Simulation summary

formula  symmetry  theory  density of states within about 0.4 eV of the Fermi level [states/eV per atom]
tetragonal LaAu₂Zn₂ intermetallic  I4/mmm, #139  HSE12s  0.471